Computed values

Calculations on the sodium barium aluminum silicide NaBaAl₂Si₂ (space group P3̄m1) with r2SCAN meta-GGA yield a unit cell volume (6 atoms) of 153.3 Å³.
Calculations on Sc₅Se₄S (space group I4/m) with r2SCAN meta-GGA yield a unit cell volume of 398.0 Å³, a number of formula units Z of 2 and a volume per atom of 19.90 Å³.